Calculated properties

[r2SCAN] Cs3Ag2F7 in I4/mmm: hull distance = 14 meV/atom, E_coh = 3.37 eV per atom, electronic density of states at the Fermi level N(E_F) = 0.24 per eV per atom, unenhanced Sommerfeld coefficient γ = 6.8 mJ/(mol K²), density = 5.38 g/cm3